Computed values

- β-Si3N4 [P63/m]: GGA-PBE unit cell volume 148.8 Å³, number of atoms in the cell 14
- Cu3In2CrO6 [P63/mcm]: r2SCAN+U volume of the unit cell (Z = 2) 307.0 Å³, volume per atom 12.79 Å³
- BeZn4Se3Te2 [Imm2]: LDA volume of the unit cell 454.3 Å³, number of formula units Z 2
- C2N4TeS [P2_1]: r2SCAN+D4 conventional cell volume 262.9 Å³, number of formula units Z 2
- Sc6Ir3Cu2Ag [Immm]: HSE cell volume (24 atoms) 413.4 Å³
- BaLu2Se4 [Fd-3m]: MACE-MPA-0 (machine-learned potential) unit-cell volume (56 atoms) 1853 Å³, volume per atom 33.09 Å³
- Ti5NbC3 [P31m]: r2SCAN+SOC cell volume V (9 atoms) 120.0 Å³
- Sc3RhAl3Sn2 [P-62m]: r²SCAN unit cell volume (Z = 1) 175.0 Å³, volume per atom 19.45 Å³
- CaLaPd4As4 [C2/m]: GGA-PBEsol unit-cell volume (20 atoms) 376.5 Å³, volume per atom 18.82 Å³
- Na2CuTaSe4 [P-42m]: r²SCAN cell volume 289.0 Å³, number of atoms in the cell 8, volume per atom 36.12 Å³
- HfTi2Te5Se [Cc]: rev-vdW-DF2 volume of the unit cell (36 atoms) 968.8 Å³, volume per atom 26.91 Å³
- Cr2TaO6 [P21]: r2SCAN+U conventional cell volume (Z = 2) 187.0 Å³
- tin monocarbide (SnC) [P-6m2]: GGA-PBEsol unit cell volume 28.56 Å³, number of formula units Z 1
- CdSnAsP [Cc]: optB88-vdW unit cell volume 451.7 Å³, number of atoms in the cell 16
- ordered LiTa0.5Nb0.5O3 [R3]: r²SCAN unit cell volume (hexagonal axes) 316.2 Å³, number of atoms in the cell 30, volume per atom 10.54 Å³
- Ti5MnGa2 [I4/mmm]: r²SCAN unit cell volume (16 atoms) 248.2 Å³
- Pt3Sb2 [P-3m1]: r²SCAN unit cell volume (Z = 1) 100.0 Å³
- Li6Sr5 [Cmmm]: GGA-PBEsol unit cell volume 797.7 Å³, number of atoms in the cell 22, volume per atom 36.26 Å³
- ZrHf3CN3 [Amm2]: TM unit-cell volume (Z = 2) 189.0 Å³
- Ni5Pd2Zn [I4/mmm]: MACE-MPA-0 (machine-learned potential) conventional cell volume (16 atoms) 198.2 Å³
- Cr3CAs [Cmcm]: GGA-PBEsol (remark: not the ground state; doubtful: it relaxed to a cell whose proportions differ from the given one's by over 8%) unit-cell volume (20 atoms) 218.0 Å³, volume per atom 10.90 Å³
- ZrSnGeSiO8 [P-1]: GGA-PBE unit cell volume 130.9 Å³, number of formula units Z 1
- hcp zinc metal [P6_3/mmc]: LDA volume of the unit cell (2 atoms) 27.23 Å³
- nickel (Ni): GGA-PBE unit cell volume 43.52 Å³, number of atoms in the cell 4, volume per atom 10.88 Å³